compound, functional, remark, result
tetragonal Pt2Si(112)/tetragonal BaTiO3(110) junction, r2SCAN+rVV10, this method failed a lab check: work of separation, work of separation 1.29 J/m²
cubic Al(111)/orthorhombic MgGeN2(100) junction, r2SCAN+rVV10, this method failed a lab check: work of separation, work of separation 1.91 J/m²
cubic VH2(111)/cubic GaAs(111)B junction, r2SCAN+rVV10, this method failed a lab check: work of separation, work of separation 1.06 J/m²
Pb(001)/C-terminated W2C(110), r2SCAN+rVV10, -, work of separation 1.38 J/m²; contact angle 0 degrees; spacing 2.23 Å